compound & symmetry & method & remark & result \\
\hline
AuLiCu2 & P4/mmm & LDA & - & unit cell volume (Z = 1) 49.24 Å³; volume per atom 12.31 Å³ \\
NaTl & Fd-3m & PET-OMat-S (machine-learned potential) & - & volume of the conventional unit cell (16 atoms) 448.7 Å³; volume per atom 28.04 Å³ \\
Mn$_{4}$Ni$_{7}$Cu$_{2}$Ge$_{3}$ & R3m & r²SCAN & - & unit-cell volume (hexagonal axes, Z = 3) 576.0 Å³ \\
Ga$_{2}$Sn$_{2}$S$_{5}$ & Pna2$_{1}$ & r2SCAN+D3 & - & unit-cell volume 843.8 Å³; number of formula units Z 4; volume per atom 23.44 Å³ \\
LaIr & R-3m & MS-PBEl & - & cell volume V (hexagonal axes) 368.5 Å³; number of atoms in the cell 12 \\
Ca$_{5}$YNi$_{3}$O$_{12}$ & C2 & r²SCAN & - & volume of the unit cell 491.8 Å³; number of formula units Z 2 \\
Cr(BF$_{4}$)F & C2 & r2SCAN+rVV10 & - & unit cell volume 160.0 Å³; number of atoms in the cell 14 \\
HfVMoC$_{2}$ & R3m & PBEsol & - & cell volume V (hexagonal axes) 177.0 Å³; number of formula units Z 3; volume per atom 11.80 Å³ \\
PrOF & R-3m & r2SCAN+rVV10 & - & unit cell volume (hexagonal axes) 274.1 Å³; number of formula units Z 6 \\
gamma-Si$_{3}$N$_{4}$ & Fd-3m & PBE+D3 & - & volume of the conventional unit cell 463.1 Å³; number of atoms in the cell 56 \\
Dy$_{4}$Te$_{3}$S$_{4}$ & C2/m & r²SCAN & - & volume of the conventional unit cell (Z = 2) 609.6 Å³ \\
α-Sr3(PO4)2 & R-3m & revPBE & - & cell volume V (hexagonal axes) 535.1 Å³; number of atoms in the cell 39; volume per atom 13.72 Å³ \\
As4Se4 & P21/c & r²SCAN & - & volume of the unit cell (32 atoms) 937.9 Å³ \\
CdMnTe$_{2}$ & Pm & r²SCAN & - & conventional cell volume (Z = 1) 133.7 Å³; volume per atom 33.43 Å³ \\
Fe$_{3}$Cr$_{5}$S$_{12}$ & P3 & r²SCAN & - & unit cell volume 348.4 Å³; number of atoms in the cell 20 \\
BaZnOS & Pca2$_{1}$ & SevenNet-l3i5 (machine-learned potential) & - & cell volume V 352.9 Å³; number of formula units Z 4; volume per atom 22.06 Å³ \\
Nb$_{2}$PtCu & C2/m & PET-OMat-S (machine-learned potential) & - & unit cell volume 127.0 Å³; number of formula units Z 2 \\
CaInCl3 & Cmcm & optB88-vdW & - & volume of the unit cell 565.0 Å³; number of atoms in the cell 20 \\
K$_{2}$CdTe$_{2}$ & Ibam & r2SCAN+SOC & - & cell volume (20 atoms) 771.0 Å³; volume per atom 38.55 Å³ \\
Pt$_{3}$Pd$_{2}$ & I4/mmm & EAM (force field) & - & cell volume (10 atoms) 148.2 Å³; volume per atom 14.82 Å³ \\
Y12Co6Ga & Im-3 & r²SCAN & - & unit cell volume 907.8 Å³; number of formula units Z 2; volume per atom 23.89 Å³ \\
Nb$_{2}$RuB$_{2}$ & P4/mbm & r²SCAN & - & unit cell volume (10 atoms) 118.6 Å³; volume per atom 11.86 Å³ \\
BaSr5Mg2Ag4 & I4/mmm & PBEsol & - & unit cell volume 746.8 Å³; number of formula units Z 2 \\
MgPd9Bi2 & P4/mmm & r²SCAN & - & conventional cell volume (Z = 1) 198.2 Å³ \\
Nb$_{4}$SiC$_{2}$P & P-6m2 & r²SCAN & - & unit cell volume 110.4 Å³; number of formula units Z 1; volume per atom 13.80 Å³ \\
Ba$_{2}$Hf$_{2}$N$_{3}$F$_{3}$ & P-4m2 & PET-MAD-S 1.6 (machine-learned potential) & - & unit cell volume 154.9 Å³; number of formula units Z 1; volume per atom 15.49 Å³ \\
4H-Cu & - & PBEsol & - & unit cell volume (4 atoms) 45.23 Å³ \\
Li$_{3}$Ge & Fm-3m & r²SCAN & - & unit-cell volume 238.2 Å³; number of atoms in the cell 16 \\
LaIn$_{3}$ & Pm-3m & r2SCAN+SOC & - & cell volume V 108.2 Å³; number of atoms in the cell 4; volume per atom 27.05 Å³ \\
cubic NiS$_{2}$ & - & optB86b-vdW & - & volume of the conventional unit cell (12 atoms) 175.9 Å³ \\
Pb2ZnS2Te & I4mm & PET-OMAD-S (machine-learned potential) & - & unit cell volume 329.6 Å³; number of formula units Z 2 \\
Hf$_{3}$TiMn$_{3}$Ir & Pmmm & r²SCAN & doubtful & cell volume V (8 atoms) 125.2 Å³; volume per atom 15.65 Å³ \\